When a random solid solution of LaTixY1−xO3 (x = 0.125) (space group Pnma, No. 62) is calculated with r2SCAN+U, the ΔEf is -3.80 eV atom⁻¹.
When O6Sb2U (space group C2/m, No. 12) is calculated with r2SCAN + spin-orbit coupling (remark: The undoped crystal's own electrons and holes change the coefficient by 10 μV/K or more up to 10¹⁸ per cm³ at 900 K, and the second set's often at heavier doping and lower temperature too. Those values hang on the gap, and on giving electrons and holes the same relaxation time. r2SCAN usually makes a gap too narrow. HSE06 gives these bands a gap of 2.43 eV), the electrical conductivity per relaxation time σ/τ of the undoped material in its most conductive direction at 900 K is 0.015 ×10¹⁸ per Ω m s, the second-highest principal conductivity over scattering time at 900 K without doping is 0.0096 ×10¹⁸ per Ω m s and the relaxation-time-normalized conductivity at 900 K (undoped, third-highest principal value) is 0.0056 ×10¹⁸ per Ω m s.